Calculated properties

Calculations on the (101) surface of CaPd2Si2 (space group I4/mmm) with r²SCAN yield a work function of 2.89 eV.